r2SCAN gives Ra(XeF2)5(AsF6)2 (Fmmm) an energy above the ground-state hull of 0.0 meV per atom, a cohesive energy of the solid of 2.57 eV atom⁻¹, a D_calc of 4.23 g/cm3 and a formation energy per atom including spin-orbit coupling of -1.695 eV atom⁻¹.
r2SCAN predicts that Dy4S12Si3 (P21/c, monoclinic) (remark: 4f levels left out) has an energy above the ground-state hull of 0.0 meV per atom and a D_calc of 4.26 g/cm3. Measurements on it find a density of 4.341 g/cm³ (monoclinic, single crystal, calculated from X-ray cell).
r2SCAN predicts that F8Rb2Rh (C2/m, monoclinic) has an energy above the ground-state hull of 40 meV per atom, a cohesive energy of the solid of 3.29 eV atom⁻¹ and a D_calc of 3.21 g/cm3.
r2SCAN+U+rVV10 gives Cl5MnPbTl (C2/c, monoclinic) an energy above the ground-state hull of 96 meV per atom, a D_calc of 4.32 g/cm3 and a formation energy per atom including spin-orbit coupling of -1.288 eV atom⁻¹.